Computed values

| compound | space group | system | theory | result |
|---|---|---|---|---|
| Al2O3 | Pna21 | self-trapped hole | r2SCAN | trapping energy 1.28 eV; level above valence band 2.84 eV; distortion energy 1.56 eV; hopping barrier 0.43 eV |
| lanthanum orthovanadate (LaVO$_4$) | No. 14 | self-trapped hole (STH) | r2SCAN | trapping energy 0.49 eV; level above valence band 1.65 eV; distortion energy 1.16 eV |